* Rb3Co(NO3)Cl4 in No. 62: r2SCAN+U Neel temperature 0.93 K, mean field temperature 1.3 K, Curie Weiss temperature -0.91 K, magnon bandwidth 0.26 meV, fastest magnon speed 0.15 km/s, slowest magnon speed 0.08 km/s
* Rb2Li2MgZnSe4 in C222: MACE-MPA-0 (machine-learned potential) formation energy -1.19 eV per atom
* orthorhombic Bi2SiO5 in No. 36: r2SCAN highest phonon frequency 1075 cm-1, highest longitudinal phonon frequency at gamma 1075 cm-1, mean phonon frequency 367 cm-1, Debye temperature of the mean phonon frequency 704 K, widest phonon gap 182 cm-1, zero point energy 68.2 meV/atom
* Cd2SeTe in Pmn21, (110) surface, 8.0 Å film: BLYP calculated band gap 0.65 eV
* Ti5Si3 on Si(100), with Hf segregated at the interface: r2SCAN with HSE06 band edges (remark: this method failed its lab check) electron barrier 0.24 eV, hole barrier 0.88 eV
* Sr2Au6InAl in C2/m: r2SCAN states at Fermi level with spin-orbit coupling 0.40 per eV per atom
* La3In2Al in No. 164: r2SCAN wavelength (dip in reflectance) 620 nm, reflectance (dip in reflectance) 56 %
* Na2V(SO4)F3 in No. 2: HSE06 electronic permittivity 2.31, refractive index 1.52, birefringence 0.070, reflectance below the gap 0.042, electronic polarisability 9.92 Å³ per formula unit
* (114)-oriented Sr2Pt7ZnP3 surface in No. 119: r2SCAN work function 4.16 eV
* CdZnTe2 in No. 8: r2SCAN+rVV10 and r2SCAN strongest infrared line 178 cm-1, strongest infrared line's intensity 67.6 km/mol, total infrared intensity 504 km/mol, highest polar longitudinal frequency 193 cm-1
* Cmcm ScSi(111) on Fm-3m PbS(100): r2SCAN+rVV10 with HSE06 band edges (remark: this method failed a lab check: a barrier's change between two metals on one substrate) hole barrier 0.848 eV
* F-43m ZnSe(110) on P-4m2 InGaP2(100) [zincblende (110)]: r2SCAN+rVV10 with HSE06 band edges (remark: not checked against measurements) valence offset (film less substrate) -0.56 eV, conduction offset (film less substrate) 0.00 eV
* BaV2O5(SeO3) in No. 62: r2SCAN mean Bader basin volume (Ba) 23.9 Å³, mean Bader basin volume (V) 7.0 Å³, mean Bader basin volume (Se) 15.0 Å³, mean Bader basin volume (O) 14.6 Å³
* film of orthorhombic MgSiN2(100) on cubic Ge(100): r2SCAN+rVV10 with HSE06 band edges valence offset (film less substrate) -2.10 eV, conduction offset (film less substrate) 2.82 eV
* AgAl4Se7 in No. 31: HSE06 sizes of the largest moments within atomic spheres (Se) 0.21 μB
* La4Bi2O9 in No. 1, electrons as charge carriers: r2SCAN + spin-orbit coupling Seebeck coefficient at 300 K (doping 1e+18 per cm³) -556 μV/K, Seebeck coefficient at 300 K (doping 1e+19 per cm³) -359 μV/K, Seebeck coefficient at 300 K (doping 1e+20 per cm³) -178 μV/K, Seebeck coefficient at 300 K (doping 1e+21 per cm³) -51 μV/K